{"compound": "Mg2ZnCdSSe3", "space_group": "Cm", "system": "1 + 1 superlattice", "method": "HSE", "mean interatomic distance between cadmium and its 4 nearest neighbouring atoms [Å]": 2.628, "mean interatomic distance between zinc and its 4 nearest neighbouring atoms [Å]": 2.466}